Computed values

Formula & Space group & Method & Result \\
\hline
hexagonal Zr-Pt-In compound ZrPtIn & P$\bar{6}$2m & r2SCAN & volume of the unit cell 176.1 Å³; number of atoms in the cell 9; volume per atom 19.57 Å³ \\
rhombohedral GaInS$_2$ (gallium indium sulfide) & R3m & PBEsol & volume of the unit cell (hexagonal axes) 252.5 Å³; number of formula units Z 3 \\
TaTiV2N4 & Pmm2 & r²SCAN+SOC & volume of the unit cell 75.37 Å³; number of atoms in the cell 8 \\
trigonal HgGa$_2$Si$_6$S$_2$ & P$\bar{3}$m1 & r²SCAN+rVV10 & volume of the unit cell 242.6 Å³; number of formula units Z 1; volume per atom 22.05 Å³ \\
filled skutterudite Ru4PrP12 & - & r²SCANh & volume of the unit cell (Z = 2) 522.2 Å³ \\
trigonal NbAs$_2$S$_2$ & P$\bar{3}$m1 & r²SCAN+D3 & volume of the unit cell (Z = 1) 105.7 Å³ \\
orthorhombic MgNi$_2$As (magnesium nickel arsenide) & Cmcm & r2SCAN & volume of the unit cell 220.8 Å³; number of formula units Z 4; volume per atom 13.80 Å³ \\
tetragonal ZrSe$_2$ (zirconium selenide) & I$\bar{4}$2d & r2SCAN & volume of the unit cell (Z = 4) 409.0 Å³; volume per atom 34.08 Å³ \\
rhombohedral (PH$_4$)Br·3HF & R3 & r²SCAN+rVV10 & volume of the unit cell (hexagonal axes) 422.3 Å³; number of formula units Z 3 \\
rhombohedral ScAl$_3$O$_6$ (scandium aluminum oxide) & R3 & PBEsol & volume of the unit cell (hexagonal axes) 277.3 Å³; number of atoms in the cell 30 \\
orthorhombic Nb-Ir compound Nb$_5$Ir & Cmmm & PBEsol & volume of the unit cell (Z = 2) 201.7 Å³ \\
monoclinic Sb$_4$Se$_3$Te$_3$ & Pm & MACE-MPA-0+D3(BJ) (machine-learned potential) & volume of the unit cell 287.6 Å³; number of atoms in the cell 10; volume per atom 28.76 Å³ \\